Simulation summary

According to DFT (r2SCAN), La2Ir4GeAs3 in P-4m2, no. 115 has an As 4p partial density of states at the Fermi level per eV per As atom of 0.28.

At the DFT (r2SCAN) level, Y2ZnIn in Fm-3m, no. 225 shows an Y 4d partial density of states at the Fermi level per eV per Y atom of 1.14, a Zn 3d partial density of states at the Fermi level per eV per Zn atom of 0.013, an In 5s partial density of states at the Fermi level per eV per In atom of 0.029 and an In 5p partial density of states at the Fermi level per eV per In atom of 0.080.

According to DFT (r2SCAN), YPdGa2 in Cmcm, no. 63 has an Y 4d partial density of states at the Fermi level per eV per Y atom of 0.64, a Pd 4d partial density of states at the Fermi level per eV per Pd atom of 0.17, a Ga 4s partial density of states at the Fermi level per eV per Ga atom of 0.028 and a Ga 4p partial density of states at the Fermi level per eV per Ga atom of 0.27.

At the DFT (r2SCAN) level, Y2ZnIn2 in C2/m shows an Y 4d partial density of states at the Fermi level per eV per Y atom of 0.76, a Zn 3d partial density of states at the Fermi level per eV per Zn atom of 0.011, an In 5s partial density of states at the Fermi level per eV per In atom of 0.017 and an In 5p partial density of states at the Fermi level per eV per In atom of 0.23.

According to DFT (r2SCAN), Ti6CuSb2 in P-62m, no. 189 has a Ti 3d partial density of states at the Fermi level per eV per Ti atom of 1.02, a Cu 3d partial density of states at the Fermi level per eV per Cu atom of 0.20, a Sb 5s partial density of states at the Fermi level per eV per Sb atom of 0.005 and a Sb 5p partial density of states at the Fermi level per eV per Sb atom of 0.043.

At the r2SCAN+rVV10 level, Zr2BCl2 in R-3m, no. 166 shows a Zr 4d partial density of states at the Fermi level per eV per Zr atom of 0.44, a B 2p partial density of states at the Fermi level per eV per B atom of 0.12 and a Cl 3p partial density of states at the Fermi level per eV per Cl atom of 0.048.

At the DFT (r2SCAN) level, Cu3SnS4 in P-43m, no. 215 shows a Cu 3d partial density of states at the Fermi level per eV per Cu atom of 0.63, a Sn 5s partial density of states at the Fermi level per eV per Sn atom of 0.010, a Sn 5p partial density of states at the Fermi level per eV per Sn atom of 0.039 and a S 3p partial density of states at the Fermi level per eV per S atom of 0.48.

At the DFT (r2SCAN) level, SrMg3Al8 in P3m1, no. 156 shows a Sr 4d partial density of states at the Fermi level per eV per Sr atom of 0.45 and an Al 3p partial density of states at the Fermi level per eV per Al atom of 0.35.

According to DFT (r2SCAN), ScAgIn2 in P4/mmm has a Sc 3d partial density of states at the Fermi level per eV per Sc atom of 1.19, an Ag 4d partial density of states at the Fermi level per eV per Ag atom of 0.10, an In 5s partial density of states at the Fermi level per eV per In atom of 0.050 and an In 5p partial density of states at the Fermi level per eV per In atom of 0.36.

At the r2SCAN+rVV10 level, Ag3PdBr6Cl2 in C2/m, no. 12 shows an Ag 4d partial density of states at the Fermi level per eV per Ag atom of 0.71, a Pd 4d partial density of states at the Fermi level per eV per Pd atom of 0.13, a Br 4p partial density of states at the Fermi level per eV per Br atom of 0.58 and a Cl 3p partial density of states at the Fermi level per eV per Cl atom of 0.41.

According to DFT (r2SCAN), Ta2NbMn3 in P4/mmm, no. 123 has a Ta 5d partial density of states at the Fermi level per eV per Ta atom of 0.13, a Nb 4d partial density of states at the Fermi level per eV per Nb atom of 0.17 and a Mn 3d partial density of states at the Fermi level per eV per Mn atom of 0.23.

At the DFT (r2SCAN) level, LaMn2As2 in I4/mmm, no. 139 shows a La 5d partial density of states at the Fermi level per eV per La atom of 0.73, a La 4f partial density of states at the Fermi level per eV per La atom of 0.054, a Mn 3d partial density of states at the Fermi level per eV per Mn atom of 0.48, an As 4s partial density of states at the Fermi level per eV per As atom of 0.003 and an As 4p partial density of states at the Fermi level per eV per As atom of 0.040.

At the DFT (r2SCAN) level, CaRuAsF in P4/nmm, no. 129 shows a Ca 3d partial density of states at the Fermi level per eV per Ca atom of 0.054, a Ru 4d partial density of states at the Fermi level per eV per Ru atom of 0.69, an As 4s partial density of states at the Fermi level per eV per As atom of 0.001, an As 4p partial density of states at the Fermi level per eV per As atom of 0.12 and a F 2p partial density of states at the Fermi level per eV per F atom of 0.003.

At the r2SCAN+rVV10 level, Co2Se in Cmcm, no. 63 shows a Co 3d partial density of states at the Fermi level per eV per Co atom of 0.83 and a Se 4p partial density of states at the Fermi level per eV per Se atom of 0.46.

According to r2SCAN+rVV10, antimony arsenide (SbAs) in R3m, no. 160 has a Sb 5s partial density of states at the Fermi level per eV per Sb atom of 0.017, a Sb 5p partial density of states at the Fermi level per eV per Sb atom of 0.071, an As 4s partial density of states at the Fermi level per eV per As atom of 0.018 and an As 4p partial density of states at the Fermi level per eV per As atom of 0.067.

At the DFT (r2SCAN) level, W4Pt5Cu in P4/mmm shows a W 5d partial density of states at the Fermi level per eV per W atom of 0.73, a Pt 5d partial density of states at the Fermi level per eV per Pt atom of 0.44 and a Cu 3d partial density of states at the Fermi level per eV per Cu atom of 0.12.

According to DFT (r2SCAN), La3Mg2Ag in P4/mmm, no. 123 has a La 5d partial density of states at the Fermi level per eV per La atom of 1.21, a La 4f partial density of states at the Fermi level per eV per La atom of 0.10 and an Ag 4d partial density of states at the Fermi level per eV per Ag atom of 0.072.

At the DFT (r2SCAN) level, Zr8Sn2Sb in C2/m, no. 12 shows a Zr 4d partial density of states at the Fermi level per eV per Zr atom of 1.06, a Sn 5s partial density of states at the Fermi level per eV per Sn atom of 0.026, a Sn 5p partial density of states at the Fermi level per eV per Sn atom of 0.23, a Sb 5s partial density of states at the Fermi level per eV per Sb atom of 0.011 and a Sb 5p partial density of states at the Fermi level per eV per Sb atom of 0.092.

At the DFT (r2SCAN) level, NiZnSn in P4/nmm, no. 129 shows a Ni 3d partial density of states at the Fermi level per eV per Ni atom of 0.64, a Zn 3d partial density of states at the Fermi level per eV per Zn atom of 0.013, a Sn 5s partial density of states at the Fermi level per eV per Sn atom of 0.055 and a Sn 5p partial density of states at the Fermi level per eV per Sn atom of 0.55.

At the DFT (r2SCAN) level, Y2FeGa3 in P6_3/mmc, no. 194 shows an Y 4d partial density of states at the Fermi level per eV per Y atom of 0.67, a Fe 3d partial density of states at the Fermi level per eV per Fe atom of 0.89, a Ga 4s partial density of states at the Fermi level per eV per Ga atom of 0.038 and a Ga 4p partial density of states at the Fermi level per eV per Ga atom of 0.20.

According to DFT (r2SCAN), Sr2Rh in Fm-3m, no. 225 has a Sr 4d partial density of states at the Fermi level per eV per Sr atom of 0.95 and a Rh 4d partial density of states at the Fermi level per eV per Rh atom of 0.51.

According to DFT (r2SCAN), Ba6Ag2AuO in P2_1/c, no. 14 has a Ba 5d partial density of states at the Fermi level per eV per Ba atom of 0.74, an Ag 4d partial density of states at the Fermi level per eV per Ag atom of 0.024, an Au 5d partial density of states at the Fermi level per eV per Au atom of 0.027 and an O 2p partial density of states at the Fermi level per eV per O atom of 0.062.

According to DFT (r2SCAN), Fe3Sn in Pmmn, no. 59 has a Fe 3d partial density of states at the Fermi level per eV per Fe atom of 0.47, a Sn 5s partial density of states at the Fermi level per eV per Sn atom of 0.050 and a Sn 5p partial density of states at the Fermi level per eV per Sn atom of 0.30.

At the DFT (r2SCAN) level, Ba5InAl5 in P-6m2, no. 187 shows a Ba 5d partial density of states at the Fermi level per eV per Ba atom of 0.47, an In 5s partial density of states at the Fermi level per eV per In atom of 0.007, an In 5p partial density of states at the Fermi level per eV per In atom of 1.26 and an Al 3p partial density of states at the Fermi level per eV per Al atom of 0.33.